DFT results

Formula & Symmetry & Method & Remark & Result \\
\hline
FeNi2Au & R-3m & EAM (force field) & - & unit-cell volume (hexagonal axes) 155.0 Å³; number of formula units Z 3 \\
Sr4Ir4Ga2SiGe & I4mm & PET-OMAD-S (machine-learned potential) & - & unit cell volume 542.8 Å³; number of formula units Z 2; volume per atom 22.62 Å³ \\
SiGe4 & R-3m & HSE06 & - & conventional cell volume (hexagonal axes) 668.1 Å³; number of atoms in the cell 30 \\
Al2SnTe & I-42d & PBEsol & - & cell volume V 479.8 Å³; number of atoms in the cell 16 \\
LiMg2Cu3 & Cmmm & r2SCAN & - & unit cell volume 172.0 Å³; number of formula units Z 2 \\
B5C3N4 & R-3m & r2SCAN & - & volume of the conventional unit cell (hexagonal axes) 692.6 Å³; number of formula units Z 6; volume per atom 9.620 Å³ \\
CsAgO & I4/mmm & r2SCAN & - & cell volume V (24 atoms) 651.8 Å³; volume per atom 27.16 Å³ \\
MgZnPb2Br8 & C2/m & optB88-vdW & - & unit cell volume 718.2 Å³; number of formula units Z 2 \\
Bi2O2Se (bismuth oxyselenide) & I4/mmm & HSEsol & - & unit cell volume (Z = 2) 178.5 Å³ \\
Al2BiSbTe4 & P2/m & BEEF-vdW & - & volume of the unit cell 237.5 Å³; number of atoms in the cell 8 \\
Al2ZrO5 & Pbam & r2SCAN & - & cell volume (32 atoms) 309.8 Å³ \\
Cs4Ag2PBi & Amm2 & LDA & - & volume of the unit cell 566.6 Å³; number of formula units Z 2 \\
B2 ZrRu & Pm-3m & PBEsol & - & cell volume (2 atoms) 33.70 Å³ \\
V5W3Sn & Imm2 & PBEsol & - & volume of the unit cell 265.3 Å³; number of formula units Z 2 \\
Ti2WN3 & I4/mmm & PBE & - & unit cell volume (12 atoms) 117.9 Å³ \\
MnTe (manganese telluride) & Fm-3m & r2SCAN & not the ground state & cell volume V (Z = 4) 202.1 Å³ \\
Y2SbS & Pnma & r2SCAN & - & unit cell volume (Z = 4) 420.3 Å³ \\
InGaS3 & Cmc21 & r²SCAN+D3(BJ) & - & volume of the conventional unit cell 445.3 Å³; number of atoms in the cell 20 \\
GaThN & Cmcm & r²SCAN+rVV10 & - & volume of the conventional unit cell 246.8 Å³; number of atoms in the cell 12; volume per atom 20.57 Å³ \\
ScCuSnS3 & P21/m & PET-OMAD-S (machine-learned potential) & - & volume of the unit cell (Z = 2) 226.0 Å³; volume per atom 18.84 Å³ \\
CuIn3Te5 & Fdd2 & r²SCAN+rVV10 & - & unit-cell volume (144 atoms) 4749 Å³ \\
Ba4AgGa6AsSe10S6 & Pm & r2SCAN & - & cell volume (Z = 1) 796.0 Å³ \\
NiPt5Bi & P4/mmm & r2SCAN & - & volume of the unit cell (7 atoms) 120.4 Å³ \\
Ca4AgIn & P21/m & r2SCAN & - & unit cell volume 377.8 Å³; number of atoms in the cell 12; volume per atom 31.48 Å³ \\
NaCaMgAlSi4O12 & C2 & r2SCAN & - & volume of the conventional unit cell (Z = 2) 420.0 Å³ \\
Mo6C5 & C2/m & PBEsol & - & cell volume 242.9 Å³; number of atoms in the cell 22 \\
Rb2Cd3SnAs4 & Cm & r²SCAN+rVV10 & - & unit cell volume (20 atoms) 576.2 Å³; volume per atom 28.81 Å³ \\
InGa3AlP5 & R3m & rev-vdW-DF2 & - & unit cell volume (hexagonal axes, 30 atoms) 656.3 Å³ \\
Ga6PAs2Sb3 & P3m1 & PBEsol & - & unit-cell volume 301.5 Å³; number of atoms in the cell 12 \\
HfNi2P2 & P-3m1 & r2SCAN & - & volume of the conventional unit cell (Z = 1) 70.44 Å³ \\
InGaN2 & P-4m2 & r2SCAN & - & conventional cell volume 481.0 Å³; number of formula units Z 9 \\
FeCo8 & I4/mmm & r²SCAN+rVV10 & - & unit cell volume 195.1 Å³; number of formula units Z 2 \\